First-principles data

When Zn7Mg [#187] is calculated with PET-OMat-S (machine-learned potential), the unit cell volume is 125.3 Å³ and the number of atoms in the cell is 8.
We ran GGA-PBE on KScSTe [#160] and found that its cell volume V (hexagonal axes, Z = 3) is 333.7 Å³ and its volume per atom is 27.81 Å³.
We ran r²SCAN+rVV10 on Mn2VGe [#225] and found that its conventional cell volume (Z = 4) is 219.8 Å³ and its volume per atom is 13.74 Å³.
We ran r²SCAN+SOC on Ca2Os2Si2C [#12] and found that its unit cell volume (Z = 2) is 243.1 Å³.